Computed values

celsian-type BaAl2Ge2O8, Al_Ge center, Wyckoff site 8f, x = 0.14, y = 0.07, z = 0.89 / r²SCAN with HSE06 band edges (remark: further charges may be stable) / zero-phonon transition energy for electron capture by the q = 0 defect: 4.23 eV / d_FC (electron capture, initial charge state 0): 1.49 eV / ⟨ħω⟩ (e⁻ capture, initial q = 0): 65 meV / classical ΔE_b for nonradiative electron capture at charge 0: 1.26 eV / emission peak energy for radiative electron capture in charge state 0: 2.74 eV / emission FWHM at 300 K for electron capture in charge state 0: 0.79 eV
GaAl3Sb4 (space group P-43m), O_Sb center / r²SCAN+rVV10 with HSE06 band edges (remark: further charges may be stable) / zero-phonon transition energy for electron capture by the q = 0 defect: 0.58 eV / d_FC (electron capture, initial charge state 0): 0.55 eV / ⟨ħω⟩ (e⁻ capture, initial q = 0): 15 meV / lower bound on the Huang–Rhys factor S for electron capture in charge state 0: 36.5 / classical ΔE_b for nonradiative electron capture at charge 0: 0.00 eV
In7GaO12 (space group C2/c), N_O center, Wyckoff site 8f, x = 0.1, y = 0.13, z = 0.74 / r²SCAN with HSE06 band edges / no-phonon line energy for hole trapping by the defect in charge state -1: 1.91 eV / reorganisation energy λ for hole capture by a centre of charge -1: 0.73 eV / average phonon energy ⟨ħω⟩ for hole trapping at a defect of charge -1: 45 meV / Huang–Rhys factor (lower bound) for hole capture in the -1 charge state: 16.2 / classical hole capture barrier from the configuration coordinate diagram (initial charge -1): 0.48 eV / PL peak position for radiative hole capture by the -1 charge state: 1.18 eV
ZnGa2Se4 (space group P-42m), Va_Se center / r²SCAN with HSE06 band edges (remark: further charges may be stable) / no-phonon line energy for hole trapping by the defect in charge state +1: 1.17 eV / reorganisation energy λ for hole capture by a centre of charge +1: 0.93 eV / average phonon energy ⟨ħω⟩ for hole trapping at a defect of charge +1: 15 meV / Huang–Rhys factor (lower bound) for hole capture in the +1 charge state: 61.8 / classical hole capture barrier from the configuration coordinate diagram (initial charge +1): 0.02 eV
Ag2CdGeTe2Se2 (space group C2), Sb_Ge center / r²SCAN+rVV10 with HSE06 band edges / no-phonon line energy for hole trapping by the defect in charge state 0: 0.49 eV / reorganisation energy λ for hole capture by a centre of charge 0: 0.24 eV / average phonon energy ⟨ħω⟩ for hole trapping at a defect of charge 0: 13 meV / Huang–Rhys factor (lower bound) for hole capture in the 0 charge state: 18.6 / classical hole capture barrier from the configuration coordinate diagram (initial charge 0): 0.07 eV
SrCa3O4 (space group Pm-3m), Va_O center, crystallographic site 3d, (x, y, z) = (0.5, 0, 0) / r²SCAN with HSE06 band edges (remark: further charges may be stable) / zero-phonon transition energy for electron capture by the q = +2 defect: 2.92 eV / d_FC (electron capture, initial charge state +2): 0.83 eV / ⟨ħω⟩ (e⁻ capture, initial q = +2): 50 meV / lower bound on the Huang–Rhys factor S for electron capture in charge state +2: 16.6 / classical ΔE_b for nonradiative electron capture at charge +2: 1.33 eV / emission peak energy for radiative electron capture in charge state +2: 2.10 eV
4H-SiC, Ta_i center / hybrid DFT (HSE06) / no-phonon line energy for hole trapping by the defect in charge state +1: 1.67 eV / reorganisation energy λ for hole capture by a centre of charge +1: 0.32 eV / average phonon energy ⟨ħω⟩ for hole trapping at a defect of charge +1: 89 meV / Huang–Rhys factor (lower bound) for hole capture in the +1 charge state: 3.6 / classical hole capture barrier from the configuration coordinate diagram (initial charge +1): 1.45 eV / PL peak position for radiative hole capture by the +1 charge state: 1.36 eV
orthorhombic V2O5 (space group Pmmn), Ti_V center / r²SCAN+rVV10 with HSE06 band edges / zero-phonon transition energy for electron capture by the q = 0 defect: 1.91 eV / d_FC (electron capture, initial charge state 0): 1.19 eV / ⟨ħω⟩ (e⁻ capture, initial q = 0): 71 meV / lower bound on the Huang–Rhys factor S for electron capture in charge state 0: 16.7 / classical ΔE_b for nonradiative electron capture at charge 0: 0.11 eV
MgCN2 (space group P63/mmc), P_N center / r²SCAN with HSE06 band edges (remark: further charges may be stable) / zero-phonon transition energy for electron capture by the q = +1 defect: 3.86 eV / d_FC (electron capture, initial charge state +1): 0.76 eV / ⟨ħω⟩ (e⁻ capture, initial q = +1): 95 meV / lower bound on the Huang–Rhys factor S for electron capture in charge state +1: 8.0 / classical ΔE_b for nonradiative electron capture at charge +1: 3.18 eV / emission peak energy for radiative electron capture in charge state +1: 3.10 eV
2H-MoTe2, Va_Te center / r²SCAN+rVV10 with HSE06 band edges / no-phonon line energy for hole trapping by the defect in charge state -1: 0.85 eV / reorganisation energy λ for hole capture by a centre of charge -1: 0.09 eV / PL peak position for radiative hole capture by the -1 charge state: 0.77 eV / free-to-bound emission linewidth at 300 K (hole capture in charge state -1): 0.16 eV
CsTaB2O6 (space group Pmn21), F_O center, Wyckoff position 2a (0, 0.04, 0.38) / r²SCAN with HSE06 band edges (remark: further charges may be stable) / no-phonon line energy for hole trapping by the defect in charge state 0: 4.31 eV / reorganisation energy λ for hole capture by a centre of charge 0: 0.58 eV / average phonon energy ⟨ħω⟩ for hole trapping at a defect of charge 0: 132 meV / classical hole capture barrier from the configuration coordinate diagram (initial charge 0): 5.95 eV / PL peak position for radiative hole capture by the 0 charge state: 3.73 eV
MgCrO4 (space group Cmcm), Tb_Mg center / r²SCAN with HSE06 band edges (remark: further charges may be stable) / no-phonon line energy for hole trapping by the defect in charge state 0: 2.50 eV / reorganisation energy λ for hole capture by a centre of charge 0: 1.00 eV / average phonon energy ⟨ħω⟩ for hole trapping at a defect of charge 0: 70 meV / classical hole capture barrier from the configuration coordinate diagram (initial charge 0): 0.56 eV / PL peak position for radiative hole capture by the 0 charge state: 1.50 eV / free-to-bound emission linewidth at 300 K (hole capture in charge state 0): 0.67 eV
MgGeTeO6 (space group P-31c), Li_Mg center / r²SCAN with HSE06 band edges (remark: further charges may be stable) / zero-phonon transition energy for electron capture by the q = 0 defect: 3.47 eV / d_FC (electron capture, initial charge state 0): 1.21 eV / ⟨ħω⟩ (e⁻ capture, initial q = 0): 65 meV / lower bound on the Huang–Rhys factor S for electron capture in charge state 0: 18.6 / classical ΔE_b for nonradiative electron capture at charge 0: 1.06 eV / emission peak energy for radiative electron capture in charge state 0: 2.26 eV
PdGeO4 (space group C2/m), N_O center, Wyck. 4i, x/a = 0.39, y/b = 0, z/c = 0.14 / r²SCAN+rVV10 with HSE06 band edges / no-phonon line energy for hole trapping by the defect in charge state -1: 2.18 eV / reorganisation energy λ for hole capture by a centre of charge -1: 0.53 eV / average phonon energy ⟨ħω⟩ for hole trapping at a defect of charge -1: 57 meV / Huang–Rhys factor (lower bound) for hole capture in the -1 charge state: 9.2 / classical hole capture barrier from the configuration coordinate diagram (initial charge -1): 1.30 eV / PL peak position for radiative hole capture by the -1 charge state: 1.65 eV
ScNbO4 (space group Pnc2), Sc_i center / r²SCAN with HSE06 band edges (remark: further charges may be stable) / no-phonon line energy for hole trapping by the defect in charge state +2: 3.81 eV / reorganisation energy λ for hole capture by a centre of charge +2: 0.40 eV / average phonon energy ⟨ħω⟩ for hole trapping at a defect of charge +2: 85 meV / Huang–Rhys factor (lower bound) for hole capture in the +2 charge state: 4.7 / classical hole capture barrier from the configuration coordinate diagram (initial charge +2): 7.20 eV / PL peak position for radiative hole capture by the +2 charge state: 3.41 eV
alpha-Al2O3 (space group R-3c), B_Al center / r²SCAN with HSE06 band edges / zero-phonon transition energy for electron capture by the q = +1 defect: 6.22 eV / d_FC (electron capture, initial charge state +1): 1.40 eV / ⟨ħω⟩ (e⁻ capture, initial q = +1): 79 meV / lower bound on the Huang–Rhys factor S for electron capture in charge state +1: 17.7 / classical ΔE_b for nonradiative electron capture at charge +1: 4.15 eV / emission peak energy for radiative electron capture in charge state +1: 4.82 eV